Computed values

[rigid-ion Morse (force field)] K2NiF4-type Ca2SiO4 in #139: unit cell volume = 154.0 Å³, number of formula units Z = 2
[r2SCAN] CuTi6Se2 in #189: volume of the unit cell = 141.7 Å³, number of formula units Z = 1